Computed values

1. TiVZn6 (space group P4/mmm, No. 123): DFT-r2SCAN conventional cell volume (Z = 1) 114.1 Å³